Computed values

Na2(N3)F (C2/m) was studied in r2SCAN, where its magnetic moment equals 0.0 Bohr magnetons per atom.
Within r2SCAN+rVV10, CaMnI4 (C2/m) is found to have a magnetic moment of 0.0 Bohr magnetons per atom.
Within r2SCAN+rVV10, BaAgTeCl (P4/nmm) is found to have a magnetic moment of 0.0 Bohr magnetons per atom.
Ni2RhTe2 (P21/m) was studied in PBE, where its magnetic moment equals 0.0 Bohr magnetons per atom.
Y3InN (Pm-3m) was studied in PBEsol, where its magnetic moment equals 0.0 Bohr magnetons per atom.
Within r2SCAN, HfTa5SnSb (Pmm2) is found to have a magnetic moment of 0.0 Bohr magnetons per atom.
MnNbF6 (P-1) was studied in r2SCAN+U+rVV10 (remark: the magnetic order is undecided), where its magnetic moment equals 0.0 Bohr magnetons per atom.
Ti4Tc (Pmmn) was studied in r2SCAN, where its magnetic moment equals 0.0 Bohr magnetons per atom.